Simulation summary

Bi2FeRuO6 in R3 by PET-OMat-S (machine-learned potential) -> unit cell volume (hexagonal axes) 397.0 Å³, number of formula units Z 3
YSc₂InN in P4/mmm by DFT-PBEsol -> volume of the conventional unit cell (Z = 1) 93.74 Å³
Cu2IrGa in Fm-3m by DFT-PBEsol -> cell volume 205.7 Å³, number of atoms in the cell 16
Ti₄PtZn in Cmmm by DFT-PBEsol -> conventional cell volume (12 atoms) 186.8 Å³, volume per atom 15.56 Å³
CaBiS₂Cl in C2/m by DFT-PBEsol -> unit-cell volume (20 atoms) 513.9 Å³
CsBiFeCl₆ in C2 by r2SCAN+U+rVV10 -> unit-cell volume 606.6 Å³, number of formula units Z 2
Hf₃Zr₃PtSb₂ in P6̄2m by DFT (r2SCAN) -> cell volume V 194.3 Å³, number of atoms in the cell 9
PtAg2 in I4/mmm by PET-MAD-S 1.6 (machine-learned potential) -> unit cell volume 99.69 Å³, number of formula units Z 2
VS₂ (vanadium(IV) sulfide) in P4₂/mnm by DFT-PBEsol -> unit cell volume (Z = 2) 100.1 Å³
Ni₆Sc₂O₉ in P3̄1m by r2SCAN+U -> volume of the conventional unit cell (17 atoms) 170.7 Å³
CsIn₂ClBr₂ in I4/mmm by PET-MAD-S 1.6 (machine-learned potential) -> volume of the unit cell 463.2 Å³, number of formula units Z 2, volume per atom 38.60 Å³
LiAgO2 in F222 by DFT (r2SCAN) -> cell volume (16 atoms) 176.6 Å³